Calculated properties

When a (10$\bar{1}$0)-oriented delta-Ni$_{2}$Al$_{3}$ surface (No. 164) (top layer half a plane of Al, then NiAl) is calculated with DFT-r2SCAN, the surface energy is 2.0 J/m².
When the (010) surface of HfNbNiSi2 (C2/m) (5.7 Å film) is calculated with MACE-MPA-0 (machine-learned potential), the surface energy is 2.2 J/m².
When a (10$\bar{1}$0)-oriented wurtzite BAs surface is calculated with DFT-r2SCAN, the surface energy is 1.2 J/m².
We ran DFT-HSE06 on a (101)-oriented Ni$_{5}$Cu surface (No. 123) (7.2 Å thick layer) (remark: doubtful: it includes the strain energy of another functional's geometry) and found that its surface energy is 1.3 J/m².
When the (100) surface of PdAg3 (Pmmn) (7.0 Å film) is calculated with BLYP, the surface energy is 0.6 J/m².
We ran DFT-r2SCAN on a (20$\bar{2}$1)-oriented Sr$_{2}$PtO$_{4}$ surface (No. 189) (remark: may be polar) and found that its surface energy is 1.3 J/m².
We ran DFT-r2SCAN on the (110) surface of PbTeO3 (P41) and found that its surface energy is 0.4 J/m².
When a (103)-oriented CuInSnS$_{4}$ surface (No. 74) is calculated with DFT-r2SCAN, the surface energy is 0.5 J/m².
We ran DFT-r2SCAN on the (111) surface of W2N3 (Cm) and found that its surface energy is 2.3 J/m².
We ran DFT-r2SCAN on a (001)-oriented Sc$_{5}$Pd$_{4}$Si$_{6}$ surface (No. 71) (top layer Sc, then 2 Pd) and found that its surface energy is 1.8 J/m².
We ran DFT-r2SCAN on a (010)-oriented Cu$_{2}$MgSiTeSe$_{3}$ surface (No. 8) and found that its surface energy is 0.6 J/m².
We ran DFT-r2SCAN on a (101)-oriented Ba$_{2}$AuScO$_{4}$ surface (No. 123) and found that its surface energy is 0.9 J/m².
We ran DFT-r2SCAN on a (103)-oriented ordered CdSe$_{0.25}$S$_{0.75}$ surface (No. 121) and found that its surface energy is 0.6 J/m².
We ran DFT-r2SCAN on the (121) surface of Ag2MgGeTe4 (I-4) and found that its surface energy is 0.4 J/m².
We ran r²SCAN+D4 on the (010) surface of GeF2 (P212121) and found that its surface energy is 0.2 J/m².
We ran DFT-r2SCAN on a (201)-oriented B$_{4}$C surface (No. 8) (remark: may be polar) and found that its surface energy is 3.6 J/m².
We ran DFT-r2SCAN on a (100)-oriented PtTe$_{5}$ surface (No. 10) (10.2 Å thick layer) and found that its surface energy is 0.3 J/m².
We ran r²SCAN+rVV10 on a (201)-oriented MoO$_{2}$Cl surface (No. 8) and found that its surface energy is 0.2 J/m².
We ran r²SCAN+rVV10 on a (0001)-oriented CrSiTe$_{3}$ surface (No. 148) (top layer 3 Te, then Si) and found that its surface energy is 0.1 J/m².
We ran DFT-PBEsol on a (110)-oriented SrCaMgAsSb surface (No. 36) (8.7 Å thick layer) and found that its surface energy is 0.9 J/m².
When a (011)-oriented ordered Sn$_{0.5}$Ge$_{0.5}$S surface (No. 11) is calculated with r²SCAN+rVV10, the surface energy is 0.4 J/m².
We ran DFT-r2SCAN on a (01$\bar{1}$2)-oriented Sc$_{5}$O$_{4}$ surface (No. 164) and found that its surface energy is 1.2 J/m².
We ran DFT-r2SCAN on a (110)-oriented fluorite-type PtSn$_{2}$ surface (No. 225) (6.8 Å thick layer) and found that its surface energy is 0.7 J/m².
We ran DFT-r2SCAN on the (31-2) surface of HfTi4N4 (C2/m) and found that its surface energy is 1.6 J/m².
We ran DFT-r2SCAN on the (111) surface of Mn2FeGe (I-4m2) and found that its surface energy is 1.7 J/m².
We ran DFT-PBEsol on a (110)-oriented full-Heusler TiFe$_{2}$Si surface (9.9 Å thick layer) and found that its surface energy is 3.0 J/m².
We ran DFT-r2SCAN on a (100)-oriented Ag$_{2}$GeS$_{3}$ surface (No. 36) (top layer AgS, then GeS) and found that its surface energy is 0.2 J/m².
When a (101)-oriented HfZrIr$_{2}$Sb$_{2}$ surface (No. 115) is calculated with DFT-r2SCAN (remark: may be polar), the surface energy is 1.8 J/m².
When a (010)-oriented Cd$_{3}$Se$_{2}$Te surface (No. 44) (6.6 Å thick layer) is calculated with bond-order (force field), the surface energy is 0.7 J/m².
We ran DFT-r2SCAN on a (111)-oriented NbGaGe surface (No. 43) and found that its surface energy is 1.6 J/m².
When the (10-11) surface of SrAl2Sb2O7 (R-3) is calculated with DFT-r2SCAN (remark: perhaps lowered by a distortion), the surface energy is 1.0 J/m².
When a (112)-oriented chalcopyrite CuAlTe$_{2}$ surface is calculated with r²SCAN+rVV10 (remark: may be polar), the surface energy is 0.6 J/m².